DFT results

compound	space group	functional	result
Ga5AlP6	P3m1	DFT-PBEsol	volume of the unit cell (Z = 1) 241.9 Å³
Si$_3$GeC$_4$	Pm$\bar{3}$m	MACE-MPA-0 (machine-learned potential)	unit cell volume 73.45 Å³; number of formula units Z 1
V$_2$Bi$_{24}$O$_{41}$	P222	DFT-PBEsol	conventional cell volume 1064 Å³; number of atoms in the cell 67
wurtzite CdTe	P6$_3$mc	DFT-PBE	volume of the conventional unit cell (Z = 2) 143.6 Å³
ordered Sn$_{0.5}$Ge$_{0.5}$S$_{1.75}$Se$_{0.25}$	P3m1	PET-OMAD-S+D3(BJ) (machine-learned potential)	unit cell volume (12 atoms) 238.1 Å³; volume per atom 19.85 Å³
hcp Ru	P63/mmc	EAM (force field)	conventional cell volume 27.16 Å³; number of atoms in the cell 2
ZrV2Al2	P4/mbm	MACE-MPA-0 (machine-learned potential)	unit-cell volume (10 atoms) 164.4 Å³
Pt$_2$Nb	Immm	r2SCAN+rVV10	cell volume V (Z = 2) 94.02 Å³
AlGaHgS$_3$Se	P1	DFT (r2SCAN)	unit cell volume (7 atoms) 165.3 Å³
A15 Cr$_3$Si	-	r2SCAN-L	unit-cell volume 89.79 Å³; number of formula units Z 2
NbWHfC3	P3m1	r2SCAN+rVV10	unit cell volume (Z = 1) 84.55 Å³
MnZn$_2$S$_3$	Imm2	DFT (r2SCAN)	unit-cell volume (12 atoms) 242.6 Å³
In4Ga2As5P	Cm	DFT (LDA)	volume of the unit cell 606.1 Å³; number of atoms in the cell 24
PbRhLi$_2$	F$\bar{4}$3m	r2SCAN+rVV10	unit cell volume (16 atoms) 255.0 Å³
HfTi$_3$CN$_3$	I4mm	SG4	unit-cell volume (16 atoms) 160.5 Å³
Ta$_2$BSe$_2$	R$\bar{3}$m	r2SCAN+D3(BJ)	unit cell volume (hexagonal axes) 265.0 Å³; number of atoms in the cell 15
FeWV$_6$	Amm2	HISS	unit-cell volume (Z = 2) 206.8 Å³
Mo$_2$TiCN$_2$	P6$_3$/mmc	DFT (r2SCAN)	unit cell volume (12 atoms) 119.5 Å³; volume per atom 9.960 Å³
InSc$_3$O	Pm$\bar{3}$m	LAK	volume of the unit cell 91.33 Å³; number of atoms in the cell 5; volume per atom 18.27 Å³
body-centered cubic Au	-	DFT-PBEsol	unit cell volume (2 atoms) 34.72 Å³
BaInFeF6	P3m1	hybrid DFT (HSE06)	conventional cell volume 139.7 Å³; number of formula units Z 1; volume per atom 15.52 Å³
W$_2$B	I4/mcm	DFT (r2SCAN)	volume of the conventional unit cell (Z = 4) 147.1 Å³
MnSc2O	R3m	hybrid DFT (HSE06)	cell volume V (hexagonal axes, 12 atoms) 189.2 Å³
AuPO$_2$	R$\bar{3}$m	MACE-MPA-0 (machine-learned potential)	volume of the conventional unit cell (hexagonal axes, 12 atoms) 161.0 Å³